formula  symmetry  system  functional  remark  result
Zn₂Ba₃Sb₄  C2/m  -  r2SCAN+rVV10  -  stiffness coefficient c46 5.7 GPa
Ga₅Au₂Sr  C2/m  -  DFT (r2SCAN)  -  bandwidth of hyperbolic dispersion 0.00 eV; mean imaginary part of the interband dielectric function from 800 to 2500 nm 46
In₂Sb₂Al₃As₇  R3m  -  DFT (PBEsol)  -  formation energy from the elements -0.06 eV/atom
NaH(100) with a PdAs₂(110) overlayer  -  -  r2SCAN+rVV10  -  d_min (film–substrate) 1.68 Å; interfacial dipole energy 1.69 eV
Y9In3N2  P-3m1  (10-10) surface, ending in half a plane of YIn over 2 Y  DFT (r2SCAN)  -  mean in-plane tensile surface stress 1.0 N/m
ZnAlPSe  R3m  P vacancy  r2SCAN with HSE06 band edges  further charges may be stable  emission FWHM at 300 K for hole capture in charge state 0 0.40 eV
In₃AgP₂Te₂  P-4m2  antisite Te on the P sublattice (Te_P)  DD-RSH-CAM  -  E(+/0) - E_VBM 0.84 eV; E_CBM - E(+/0) 0.00 eV
Fe₂Rb₄O₅  C2/c  -  DFT (r2SCAN)  -  mean-field ordering temperature 865 K; Curie–Weiss θ -891 K; spin wave (SW) bandwidth W_SW 93 meV
C₁₃H₁₁ClN₂O₂  P-1  -  r2SCAN+rVV10 shifted to the HSE06 gap  -  theoretical absorption onset energy minus bandgap 0.03 eV; direct absorption onset at α = 10 μm⁻¹ 3.03 eV; absorption coefficient at 589 nm from direct transitions 0.00 per μm; maximum theoretical PV efficiency for a 0.5-micrometer-thick absorber (direct absorption only) 11.5 %
TiHfAg₂O₅  P1  -  DFT (r2SCAN)  -  theoretical E_g 0.32 eV
TiCuKBr₆  C2  -  r2SCAN+rVV10 shifted to the HSE06 gap  -  theoretical absorption onset energy minus bandgap 0.05 eV; direct absorption onset at α = 10 μm⁻¹ 1.88 eV; absorption coefficient at 589 nm from direct transitions 30 per μm; maximum theoretical PV efficiency for a 0.5-micrometer-thick absorber (direct absorption only) 23.8 %
In₄CdP₄S  R3m  -  r2SCAN+rVV10  -  bulk modulus divided by modulus of rigidity 2.30; v_l 4.78 km s⁻¹; transverse wave speed c_T 2.51 km s⁻¹; Debye velocity 2.81 km s⁻¹; Debye temperature 284 K; minimum lattice thermal conductivity 0.63 W/(m·K)
W(110) on Ta2C(01−12) (anti-CdI2 structure)  -  -  r2SCAN+rVV10  -  work of separation (WoS) 4.34 J/m²; interfacial work of adhesion (bounded above by 2γ of the metal) 4.34 J/m²; contact angle 83.7 degrees; interfacial distance 2.07 Å
SrMgBiF  P4/nmm  holes  HSE06+SOC  -  absolute Seebeck coefficient S(T = 600 K) at doping level N = 1e+18 cm⁻³ 517 μV K⁻¹; absolute Seebeck coefficient S(T = 600 K) at doping level N = 1e+19 cm⁻³ 321 μV K⁻¹; absolute Seebeck coefficient S(T = 600 K) at doping level N = 1e+20 cm⁻³ 143 μV K⁻¹; absolute Seebeck coefficient S(T = 600 K) at doping level N = 1e+21 cm⁻³ 82 μV K⁻¹
BiTiZr  I4/mmm  -  DFT (r2SCAN)  -  mean Bader charge on zirconium atoms 1.11 e; mean Bader charge on titanium atoms 0.69 e; mean Bader charge on bismuth atoms -1.79 e
rubidium tetrabromoaurate  P2₁/c  Br vacancy (V_Br), site 4e at 0.46 0.7 0.33  r2SCAN+rVV10 with HSE06 band edges  -  no. of unpaired e⁻ (charge +1) 0.00; no. of unpaired e⁻ (charge 0) 1; no. of unpaired e⁻ (charge -1) 0.00